DFT results

YBi (yttrium bismuthide) [P6_3/mmc, #194], element: Y by PBEsol, harmonic => upper bound over lower bound of the lowest phononic bandgap from DFT-PBEsol (taken as 1 without a gap) 1.09, PBEsol zero-point energy 19.3 meV/atom, vibrational entropy at 298 K (PBEsol) 89.0 J/(mol K), average Y vibrational frequency (PBEsol) 126 1/cm, Y-sublattice mean force constant with the PBEsol functional 89 N/m, single-axis r.m.s. vibration amplitude of yttrium at 0 K calculated with the PBEsol functional 0.0413 Å
TiAuGa [F-43m, #216], element: Au by PBEsol, harmonic => upper bound over lower bound of the lowest phononic bandgap from DFT-PBEsol (taken as 1 without a gap) 1.1, PBEsol zero-point energy 32.0 meV/atom, vibrational entropy at 298 K (PBEsol) 99.0 J/(mol K), average Au vibrational frequency (PBEsol) 116 1/cm, Au-sublattice mean force constant with the PBEsol functional 193 N/m, single-axis r.m.s. vibration amplitude of gold at 0 K calculated with the PBEsol functional 0.0301 Å
ZrGeSi [Cmcm, #63], element: Ge by PBEsol, harmonic => upper bound over lower bound of the lowest phononic bandgap from DFT-PBEsol (taken as 1 without a gap) 1, PBEsol zero-point energy 40.2 meV/atom, vibrational entropy at 298 K (PBEsol) 81.3 J/(mol K), vibrational heat capacity at 298 K from PBEsol harmonic phonon calculations 67.8 J/(mol K), average Ge vibrational frequency (PBEsol) 166 1/cm, single-axis r.m.s. vibration amplitude of germanium at 298 K calculated with the PBEsol functional 0.071 Å
HF (hydrogen fluoride) [Cmc2_1, #36] by PBEsol, harmonic => upper bound over lower bound of the lowest phononic bandgap from DFT-PBEsol (taken as 1 without a gap) 2.21, PBEsol zero-point energy 158.7 meV/atom, vibrational entropy at 298 K (PBEsol) 42.8 J/(mol K), vibrational heat capacity at 298 K from PBEsol harmonic phonon calculations 25.4 J/(mol K)
Hf3Ge2 [P4/mbm], element: Ge by PBEsol, harmonic => upper bound over lower bound of the lowest phononic bandgap from DFT-PBEsol (taken as 1 without a gap) 1.23, PBEsol zero-point energy 28.1 meV/atom, vibrational entropy at 298 K (PBEsol) 176.5 J/(mol K), average Ge vibrational frequency (PBEsol) 196 1/cm, Ge-sublattice mean force constant with the PBEsol functional 173 N/m, single-axis r.m.s. vibration amplitude of germanium at 0 K calculated with the PBEsol functional 0.0362 Å
KInI2 [R-3m], element: K by PBEsol, harmonic => upper bound over lower bound of the lowest phononic bandgap from DFT-PBEsol (taken as 1 without a gap) 1, PBEsol zero-point energy 11.6 meV/atom, vibrational entropy at 298 K (PBEsol) 231.6 J/(mol K), vibrational heat capacity at 298 K from PBEsol harmonic phonon calculations 98.8 J/(mol K), average K vibrational frequency (PBEsol) 97 1/cm, single-axis r.m.s. vibration amplitude of potassium at 298 K calculated with the PBEsol functional 0.200 Å
La2Rh3Zn [R-3m, #166] by PBEsol, harmonic => upper bound over lower bound of the lowest phononic bandgap from DFT-PBEsol (taken as 1 without a gap) 1.1, PBEsol zero-point energy 22.9 meV/atom, vibrational entropy at 298 K (PBEsol) 245.4 J/(mol K)
LuIr2BeB [I4mm, #107], element: Ir by PBEsol, harmonic => upper bound over lower bound of the lowest phononic bandgap from DFT-PBEsol (taken as 1 without a gap) 1.88, PBEsol zero-point energy 51.0 meV/atom, vibrational entropy at 298 K (PBEsol) 135.0 J/(mol K), average Ir vibrational frequency (PBEsol) 145 1/cm, Ir-sublattice mean force constant with the PBEsol functional 286 N/m, single-axis r.m.s. vibration amplitude of iridium at 0 K calculated with the PBEsol functional 0.0266 Å
BaAgO2Cl [Fmmm, #69] by PBEsol, harmonic => upper bound over lower bound of the lowest phononic bandgap from DFT-PBEsol (taken as 1 without a gap) 1.41, PBEsol zero-point energy 45.2 meV/atom, vibrational entropy at 298 K (PBEsol) 153.0 J/(mol K)
Rb2Cu2ZrS4 [P4_2/mcm, #132], element: Cu by PBEsol, harmonic => upper bound over lower bound of the lowest phononic bandgap from DFT-PBEsol (taken as 1 without a gap) 1.52, PBEsol zero-point energy 31.1 meV/atom, vibrational entropy at 298 K (PBEsol) 329.4 J/(mol K), average Cu vibrational frequency (PBEsol) 119 1/cm, Cu-sublattice mean force constant with the PBEsol functional 65 N/m, single-axis r.m.s. vibration amplitude of copper at 0 K calculated with the PBEsol functional 0.0528 Å
ThAuSi [P-6m2, #187] by PBEsol, harmonic => upper bound over lower bound of the lowest phononic bandgap from DFT-PBEsol (taken as 1 without a gap) 1.75, PBEsol zero-point energy 27.5 meV/atom, vibrational entropy at 298 K (PBEsol) 119.4 J/(mol K), vibrational heat capacity at 298 K from PBEsol harmonic phonon calculations 70.5 J/(mol K)
Li2FeIO6 [R-3, #148] by PBEsol, harmonic => upper bound over lower bound of the lowest phononic bandgap from DFT-PBEsol (taken as 1 without a gap) 1.08, PBEsol zero-point energy 66.2 meV/atom, vibrational entropy at 298 K (PBEsol) 180 J/(mol K)
AlCmO3 [R-3c, #167] by PBEsol, harmonic => upper bound over lower bound of the lowest phononic bandgap from DFT-PBEsol (taken as 1 without a gap) 1, PBEsol zero-point energy 68.0 meV/atom, vibrational entropy at 298 K (PBEsol) 2.39 k_B per atom, vibrational heat capacity at 298 K from PBEsol harmonic phonon calculations 2.26 k_B per atom
Ba2PbTeO6 [R-3, #148], element: Te by PBEsol, harmonic => upper bound over lower bound of the lowest phononic bandgap from DFT-PBEsol (taken as 1 without a gap) 1.17, PBEsol zero-point energy 48.0 meV/atom, vibrational entropy at 298 K (PBEsol) 300 J/(mol K), vibrational heat capacity at 298 K from PBEsol harmonic phonon calculations 211 J/(mol K), average Te vibrational frequency (PBEsol) 241 1/cm
TlAgCdSe2 [I-4m2, #119] by PBEsol, harmonic => upper bound over lower bound of the lowest phononic bandgap from DFT-PBEsol (taken as 1 without a gap) 1, PBEsol zero-point energy 15.6 meV/atom, vibrational entropy at 298 K (PBEsol) 267.0 J/(mol K)
In4Sb3Te [P-43m, #215] by PBEsol, harmonic => upper bound over lower bound of the lowest phononic bandgap from DFT-PBEsol (taken as 1 without a gap) 1, PBEsol zero-point energy 18.9 meV/atom, vibrational entropy at 298 K (PBEsol) 383.2 J/(mol K)
BaO (barium oxide) [P6_3/mmc, #194] by PBEsol, harmonic => upper bound over lower bound of the lowest phononic bandgap from DFT-PBEsol (taken as 1 without a gap) 1, PBEsol zero-point energy 32.1 meV/atom, vibrational entropy at 298 K (PBEsol) 70.2 J/(mol K), vibrational heat capacity at 298 K from PBEsol harmonic phonon calculations 46.4 J/(mol K); vs lab value: BaO (Fm-3m): standard entropy = 70.2 J/(mol K) (298 K), heat capacity = 47.78 J/(mol K)
KLa2CuTeS3 [Cmcm, #63], element: K by PBEsol, harmonic => upper bound over lower bound of the lowest phononic bandgap from DFT-PBEsol (taken as 1 without a gap) 1.08, PBEsol zero-point energy 26.6 meV/atom, vibrational entropy at 298 K (PBEsol) 312.8 J/(mol K), average K vibrational frequency (PBEsol) 75 1/cm, K-sublattice mean force constant with the PBEsol functional 13 N/m, single-axis r.m.s. vibration amplitude of potassium at 0 K calculated with the PBEsol functional 0.0776 Å
CsCl-type YZn, at: M by PBEsol, harmonic => upper bound over lower bound of the lowest phononic bandgap from DFT-PBEsol (taken as 1 without a gap) 1, PBEsol zero-point energy 21.0 meV/atom, vibrational entropy at 298 K (PBEsol) 84.0 J/(mol K), vibrational heat capacity at 298 K from PBEsol harmonic phonon calculations 48.6 J/(mol K), lowest phonon frequency at the M point (PBEsol, negative values denote imaginary modes) 42 1/cm
2H-lead iodide (PbI2) [P-3m1, #164] by PBEsol, harmonic => upper bound over lower bound of the lowest phononic bandgap from DFT-PBEsol (taken as 1 without a gap) 1.35, PBEsol zero-point energy 11.7 meV/atom, vibrational entropy at 298 K (PBEsol) 174.9 J/(mol K); vs lab value: standard entropy = 174.8 J/(mol K) (trigonal, 298 K)
Cs2Sr2BiAs [P4mm, #99], element: Sr by PBEsol, harmonic => upper bound over lower bound of the lowest phononic bandgap from DFT-PBEsol (taken as 1 without a gap) 1, PBEsol zero-point energy 14.1 meV/atom, vibrational entropy at 298 K (PBEsol) 327.6 J/(mol K), vibrational heat capacity at 298 K from PBEsol harmonic phonon calculations 147.6 J/(mol K), average Sr vibrational frequency (PBEsol) 105 1/cm, single-axis r.m.s. vibration amplitude of strontium at 298 K calculated with the PBEsol functional 0.140 Å
Rb2Pt3Se4 [Fmmm, #69], element: Rb by PBEsol, harmonic => upper bound over lower bound of the lowest phononic bandgap from DFT-PBEsol (taken as 1 without a gap) 1.29, PBEsol zero-point energy 22.6 meV/atom, vibrational entropy at 298 K (PBEsol) 400.5 J/(mol K), average Rb vibrational frequency (PBEsol) 56 1/cm, Rb-sublattice mean force constant with the PBEsol functional 17 N/m
Ba2SbI [Fm-3m, #225] by PBEsol, harmonic => upper bound over lower bound of the lowest phononic bandgap from DFT-PBEsol (taken as 1 without a gap) 1, PBEsol zero-point energy 12.9 meV/atom, vibrational entropy at 298 K (PBEsol) 215.6 J/(mol K), vibrational heat capacity at 298 K from PBEsol harmonic phonon calculations 98.8 J/(mol K)
KNbO3 [Pnma] by PBEsol, harmonic => upper bound over lower bound of the lowest phononic bandgap from DFT-PBEsol (taken as 1 without a gap) 1.07, PBEsol zero-point energy 59.0 meV/atom, vibrational entropy at 298 K (PBEsol) 106.5 J/(mol K)